With r2SCAN+D3(BJ), we obtain for SiTe3Tl (space group C2/m) a unit cell volume of 646.9 Å³ and a number of formula units Z of 4.

With PET-OMat-S (machine-learned potential), we obtain for rock-salt ScAs (space group Fm-3m) a unit cell volume (Z = 4) of 165.6 Å³.